Calculated properties

compound, symmetry, method, result
hexagonal Be3Y2CaSi3, P-62m, r²SCAN, formation energy -0.59 eV/atom
tetragonal V2TiC, I4/mmm, r2SCAN+rVV10, magnetic moment 0.09 μB/atom